Within r2SCAN+rVV10, averaged at 300 K, ordered Mg₀.₂Zn₀.₈O [P3m1, #156] is found to have a direction-averaged hole mass of 2.17 mₑ.